First-principles data

compound; space group; case; theory; remark; result
Ta3MoGa2C2; P3m1, #156; point defect Ge_Ga (next to 6 Ga and 6 Ta), substituted fraction x = 1/8; mBEEF; -; density of states within about 0.4 eV of the Fermi level 0.414 states/eV per atom
NbVMo2B4; Amm2, #38; -; DFT (r2SCAN); -; formation energy -0.70 eV per atom
Cd2SrWO6; C2/m, #12; -; hybrid DFT (HSE06); -; lowest optical phonon at the zone centre (negative if imaginary) 30.63 cm⁻¹
Li2CuPdO4; P2/m, #10; -; DFT (r2SCAN); -; distance to the next valence band of its spin 0.06 eV
Y4Ir2AgAuC2; I4/mmm, #139; -; rMS-RPBEl; doubtful: the cell and its end members may not have kept one structure; energy of mixing from Y2IrAuC and Y2IrAgC in the P4/mmm structure -0.910 meV/atom
V3Rh3Pd2; Immm; -; DFT (r2SCAN); -; "field gradient Vzz (Pd) 3.43 ×10²¹ V/m²; field gradient's asymmetry (Pd) 0.48; quadrupole coupling size (Pd) 54.7 MHz; highest NQR line (Pd) 15.7 MHz"
MnFe2Co3; P4/mmm, #123; -; DFT (r2SCAN); -; "unscreened plasma energy of free electrons 4.76 eV; least unscreened plasma energy over polarisations 4.65 eV; sunlight absorbed by an opaque piece 42 %; daylight through a 10 nm film 20 %; width of hyperbolic range 0.00 eV"
Ga2Te2S; Imm2, #44; n-type conduction; r2SCAN + spin-orbit coupling; -; "Seebeck coefficient at 600 K (doping 1e+18 per cm³) -565 μV/K; Seebeck coefficient at 600 K (doping 1e+19 per cm³) -370 μV/K; Seebeck coefficient at 600 K (doping 1e+20 per cm³) -200 μV/K; Seebeck coefficient at 600 K (doping 1e+21 per cm³) -98 μV/K"
1L-calcium hydroxide/1L-In2Se3-tet; -; -; r2SCAN+rVV10 with HSE06 band edges; this method failed a lab check: barrier for holes; hole barrier from the lower sheet into the upper 0.623 eV
orthorhombic ErCoO3; -; 300 K; r2SCAN+U; -; "cubic forces at classical thermal displacements percent of harmonic 14; four phonon percent of heat carrying phonons scattering 5; tunnelling percent of conductivity 3"
La2NiHfS5; Cmc21, #36; -; DFT (r2SCAN); -; states at the Fermi level 0.064 per eV per atom
MgHgSi2P4; I-4, #82; point defect As_Si, 2d (0, 0.5, 0.75), growth limit minimizing the defect's ΔHf; r2SCAN with HSE06 band edges; -; "formation energy with Fermi level at valence band top (charge +1) 0.18 eV; formation energy with Fermi level at valence band top (charge 0) 1.78 eV; formation energy with Fermi level at valence band top (charge -1) 3.64 eV"
ZrCo2Ga Heusler alloy; -; +2% (001) biaxial strain, out-of-plane dimension fixed; DFT-LDA; -; magnetic moment 0.21 μB per atom
Ca3Pd3Al; Cmcm, #63; -; DFT (r2SCAN); -; "colour CIELAB (L*) 78; colour CIELAB (a*) 10; colour CIELAB (b*) 8; colour CIELAB (C*) 13"
CaBi2GaO6; R3, #146; -; DFT (r2SCAN); -; "energy above hull 100 meV/atom; cohesive energy 4.41 eV/atom; density 7.54 g/cm³; formation energy with spin-orbit coupling -1.664 eV/atom"
MgSeO4; Pnma; -; DFT (r2SCAN); -; "rms displacement at 298 K (O, a) 0.096 Å; rms displacement at 298 K (O, b) 0.093 Å; rms displacement at 298 K (O, c) 0.098 Å"
Na7Cr4O8; P-3m1, #164; wavelength: 633, thickness: 10; r2SCAN, from the optical spectrum; -; plasma energy of the free electrons 3.26 eV
Ta2W3Ti2; R-3m, #166; -; r2SCAN+SOC; -; calculated band gap 0.00 eV
Ca2CuZn7; P-4m2, #115; -; DFT (r2SCAN); -; "width of hyperbolic range 0.00 eV; mean interband ε2 from 800 to 2500 nm 31"
Na3LuBr6; P-31c, #163; -; r2SCAN+rVV10; -; "nearest neighbours (Lu–Br) 2.74 Å; nearest neighbours (Na–Br) 2.88 Å"
TiSn2V3(PO4)6; P1, #1; -; r2SCAN+U; -; "mean Bader basin volume (Ti) 6.8 Å³; mean Bader basin volume (Sn) 24.7 Å³; mean Bader basin volume (V) 7.6 Å³; mean Bader basin volume (P) 2.8 Å³; mean Bader basin volume (O) 15.5 Å³"
SrCu2As2; I4/mmm, #139; -; DFT (r2SCAN); -; "electrons per atom (filled shells, Cu 3d) 9.7; band centre from the Fermi level (filled shells, Cu 3d) -3.30 eV; electrons per atom (filled shells, As 4s) 1.7; band centre from the Fermi level (filled shells, As 4s) -11.48 eV; electrons per atom (filled shells, As 4p) 4.2; band centre from the Fermi level (filled shells, As 4p) -3.63 eV"
Hf2NbSe2Te4; P3m1, #156; -; LDA+SOC; -; density of states within about 0.2 eV of the Fermi level 0.435 states/eV per atom
Ca4MgGa3; P4/mmm, #123; -; DFT (r2SCAN); -; "absorption of a small sphere in water (400 to 700 nm) 22 μm²/μm³; absorption of a small sphere in water (700 to 1350 nm) 7.1 μm²/μm³"